DFT results

Within Tersoff (force field), silica (SiO2) (space group P213) is found to have a unit-cell volume (24 atoms) of 384.0 Å³ and a volume per atom of 16.00 Å³. Zn2STe (space group P-4m2) was studied in PET-OMAD-S (machine-learned potential), where its conventional cell volume equals 93.49 Å³, its number of atoms in the cell equals 4 and its volume per atom equals 23.37 Å³. Pb7MgSn8Te16 (space group Cm) was studied in HSEsol, where its volume of the conventional unit cell equals 2041 Å³, its number of atoms in the cell equals 64 and its volume per atom equals 31.89 Å³. Within PET-OMat-S (machine-learned potential), W4Ni (space group I4/m) is found to have a unit cell volume of 152.8 Å³, a number of atoms in the cell of 10 and a volume per atom of 15.29 Å³. Within r²SCAN, U5RuN3 (space group P4/mmm) is found to have a unit cell volume of 150.5 Å³ and a number of atoms in the cell of 9. Within HSE06, Ac2MgGeO6 (space group R32) is found to have a unit cell volume (hexagonal axes, 60 atoms) of 734.4 Å³. Pt2Mo-type VNi2 was studied in PET-OMat-S (machine-learned potential), where its unit cell volume equals 68.49 Å³ and its number of formula units Z equals 2. AlB2P2Sb (space group P3m1) was studied in HISS, where its volume of the conventional unit cell equals 98.83 Å³, its number of atoms in the cell equals 6 and its volume per atom equals 16.47 Å³. BiFe2F3 (space group C2) was studied in r2SCAN+U, where its cell volume V (12 atoms) equals 196.0 Å³ and its volume per atom equals 16.33 Å³. Within GGA-PBEsol, α-PbO2-type germanium dioxide is found to have a unit cell volume of 114.8 Å³ and a number of formula units Z of 4. Within r²SCAN, Ti3P-type Ta3Si is found to have a unit cell volume (32 atoms) of 537.0 Å³ and a volume per atom of 16.78 Å³. C6H4INO (space group P21) was studied in HSE06+D3, where its unit cell volume equals 354.0 Å³ and its number of atoms in the cell equals 26.